formula & symmetry & method & result \\
\hline
SScSe2 & Cmcm & r2SCAN+rVV10 & magnitude of CQ(S) 5.11 MHz; frequency of the uppermost S NQR line 2.56 MHz \\
CuO5PuSr & C2/c & r2SCAN+U & magnitude of CQ(Cu) 53.1 MHz; frequency of the uppermost Cu NQR line 26.8 MHz \\
K7Ta(SO4)6 & R-3 & r2SCAN meta-GGA & magnitude of CQ(S) 10.5 MHz; frequency of the uppermost S NQR line 5.26 MHz \\
AgBiNaRb & P2_1/m & r2SCAN+rVV10 & magnitude of CQ(Na) 1.38 MHz; frequency of the uppermost Na NQR line 0.689 MHz; principal EFG component Vzz at the Ag site -18.0 ×10²¹ V/m²; Ag-site field-gradient asymmetry parameter 0.41; principal EFG component Vzz at the Bi site 23.4 ×10²¹ V/m²; Bi-site field-gradient asymmetry parameter 0.77 \\
AlHfPt & P-62c & r2SCAN meta-GGA & magnitude of CQ(Al) 3.76 MHz; frequency of the uppermost Al NQR line 1.09 MHz \\
AsGe2V5 & I4/mcm & r2SCAN meta-GGA & magnitude of CQ(As) 43.8 MHz; frequency of the uppermost As NQR line 21.9 MHz \\
CuGaMg2 & P2_1/m & r2SCAN meta-GGA & magnitude of CQ(Ga) 22.4 MHz; frequency of the uppermost Ga NQR line 12.7 MHz \\
FLiN8Si4Sr4 & P4nc & r2SCAN meta-GGA & magnitude of CQ(Sr) 64.5 MHz; frequency of the uppermost Sr NQR line 10.5 MHz; principal EFG component Vzz at the Si site 1.23 ×10²¹ V/m²; Si-site field-gradient asymmetry parameter 0.91; principal EFG component Vzz at the F site -1.56 ×10²¹ V/m²; F-site field-gradient asymmetry parameter 0.00 \\
Br5CoCuK & C2/c & r2SCAN+U+rVV10 & magnitude of CQ(Cu) 60.3 MHz; frequency of the uppermost Cu NQR line 30.2 MHz; principal EFG component Vzz at the Co site -2.12 ×10²¹ V/m²; Co-site field-gradient asymmetry parameter 0.57; magnitude of CQ(Co) 21.5 MHz; frequency of the uppermost Co NQR line 4.46 MHz \\
B2Ru5Sc2Zr & P4/mbm & r2SCAN meta-GGA & magnitude of CQ(Zr) 18.0 MHz; frequency of the uppermost Zr NQR line 5.39 MHz; principal EFG component Vzz at the B site 0.05 ×10²¹ V/m²; B-site field-gradient asymmetry parameter 0.56; magnitude of CQ(B) 0.050 MHz; frequency of the uppermost B NQR line 0.026 MHz \\
HfMn2Te4 & C2/m & r2SCAN+rVV10 & magnitude of CQ(Hf) 686 MHz; frequency of the uppermost Hf NQR line 139 MHz \\
CsK2TaTe4 & I-42m & r2SCAN+rVV10 & magnitude of CQ(K) 3.27 MHz; frequency of the uppermost K NQR line 1.66 MHz; principal EFG component Vzz at the Ta site 0.078 ×10²¹ V/m²; Ta-site field-gradient asymmetry parameter 0.00; magnitude of CQ(Ta) 5.98 MHz; frequency of the uppermost Ta NQR line 1.28 MHz \\
Cu2LaO4Sb2Te2 & I4/mmm & r2SCAN+rVV10 & magnitude of CQ(Cu) 3.63 MHz; frequency of the uppermost Cu NQR line 1.81 MHz; principal EFG component Vzz at the Sb site -18.9 ×10²¹ V/m²; Sb-site field-gradient asymmetry parameter 0.00; magnitude of CQ(Sb) 248 MHz; frequency of the uppermost Sb NQR line 74.4 MHz \\
F9K3MgV2 & P-3m1 & r2SCAN+U & magnitude of CQ(V) 0.064 MHz; frequency of the uppermost V NQR line 0.014 MHz \\
Br2HfI4Rb2 & I4/mmm & r2SCAN+rVV10 & magnitude of CQ(Hf) 1262 MHz; frequency of the uppermost Hf NQR line 270 MHz; principal EFG component Vzz at the I site 20.7 ×10²¹ V/m²; I-site field-gradient asymmetry parameter 0.26; magnitude of CQ(I) 345 MHz; frequency of the uppermost I NQR line 102 MHz \\
C8H9CuF8N4Sb & P4/nmm & r2SCAN+rVV10 & magnitude of CQ(N) 3.29 MHz; frequency of the uppermost N NQR line 2.84 MHz \\
SrIn2Sn6 & Cmmm & r2SCAN meta-GGA & magnitude of CQ(In) 36.7 MHz; frequency of the uppermost In NQR line 6.07 MHz \\
LiO7P2Ti & P2_1 & r2SCAN+U & magnitude of CQ(Ti) 44.8 MHz; frequency of the uppermost Ti NQR line 9.53 MHz \\
LaPtZn & Pnma & r2SCAN meta-GGA & magnitude of CQ(Zn) 6.24 MHz; frequency of the uppermost Zn NQR line 1.66 MHz \\
HfNi2Ta3 & Fmm2 & r2SCAN meta-GGA & magnitude of CQ(Ni) 11.1 MHz; frequency of the uppermost Ni NQR line 5.74 MHz \\
AlFeO6Y2 & P2_1/c & r2SCAN+U & magnitude of CQ(Al) 1.94 MHz; frequency of the uppermost Al NQR line 0.569 MHz \\
GeIr5Sc2Si2 & P4/mbm & r2SCAN meta-GGA & magnitude of CQ(Ge) 3.03 MHz; frequency of the uppermost Ge NQR line 0.505 MHz; principal EFG component Vzz at the Si site -1.89 ×10²¹ V/m² \\
Co2Ni5V & Fmm2 & r2SCAN meta-GGA & magnitude of CQ(Co) 12.4 MHz; frequency of the uppermost Co NQR line 2.38 MHz \\
Ag4Al3Ba2Mg & P-4m2 & r2SCAN meta-GGA & magnitude of CQ(Mg) 8.03 MHz; frequency of the uppermost Mg NQR line 2.41 MHz \\
CdC2O2N2H6I2 & P-1 & r2SCAN+rVV10 & magnitude of CQ(O) 6.96 MHz; frequency of the uppermost O NQR line 1.91 MHz; principal EFG component Vzz at the N site -5.51 ×10²¹ V/m²; N-site field-gradient asymmetry parameter 0.25; magnitude of CQ(N) 2.72 MHz; frequency of the uppermost N NQR line 2.22 MHz \\
LiLa2TaO6 & P21/c & r2SCAN meta-GGA & magnitude of CQ(La) 58.1 MHz; frequency of the uppermost La NQR line 12.4 MHz; principal EFG component Vzz at the Ta site -3.99 ×10²¹ V/m²; Ta-site field-gradient asymmetry parameter 0.98; magnitude of CQ(Ta) 306 MHz; frequency of the uppermost Ta NQR line 58.8 MHz \\
NiTe2Ti & Cmce & r2SCAN+rVV10 & magnitude of CQ(Ti) 23.9 MHz; frequency of the uppermost Ti NQR line 5.09 MHz \\
O6PdSr2Ti & I4/m & r2SCAN meta-GGA & magnitude of CQ(Ti) 4.59 MHz; frequency of the uppermost Ti NQR line 0.984 MHz \\
AgCdInF6 & P42nm & r2SCAN meta-GGA & magnitude of CQ(In) 65.2 MHz; frequency of the uppermost In NQR line 10.7 MHz \\
CrIr5Ru2 & Fmm2 & r2SCAN meta-GGA & magnitude of CQ(Ru) 8.39 MHz \\
LiYbBO3 & P21/c & r2SCAN meta-GGA & magnitude of CQ(B) 2.52 MHz; frequency of the uppermost B NQR line 1.26 MHz \\
GaHfMgZn & Pmmm & r2SCAN meta-GGA & magnitude of CQ(Hf) 577 MHz; frequency of the uppermost Hf NQR line 121 MHz; principal EFG component Vzz at the Zn site 5.21 ×10²¹ V/m²; Zn-site field-gradient asymmetry parameter 0.60; magnitude of CQ(Zn) 15.4 MHz; frequency of the uppermost Zn NQR line 4.34 MHz \\